Simulation summary

formula & symmetry & method & result \\
\hline
Y10PN & P2/m & r2SCAN & E_f -0.55 eV/atom \\
YBi2O4At & P4/mmm & r2SCAN & ⟨q_Bader⟩(Y) 2.29 e; ⟨q_Bader⟩(Bi) 1.79 e; ⟨q_Bader⟩(O) -1.32 e; ⟨q_Bader⟩(At) -0.58 e \\